Calculated properties

Q: What does DFT-r2SCAN give for a CuLaS₂(011) slab (P2₁/c) (top layer Cu, then S)?
A: The calculated gap at face is 1.53 eV.

Q: What does r2SCAN+U give for an orthorhombic chromium orthovanadate(112) slab (Cmcm) (top layer 2 O, then O)?
A: The calculated gap at face is 1.58 eV.

Q: What does r2SCAN+U give for a CrFeO₆Y₂(101̄) slab (P2₁/c) (top layer 2 O, then O)?
A: The calculated gap at face is 1.94 eV.

Task: estimate the r2SCAN+rVV10 result for a BaCa₂P₂(101̄0) slab (P3̄m1) (top layer half a layer of Ba, then CaP).
Answer: calculated gap at face 1.54 eV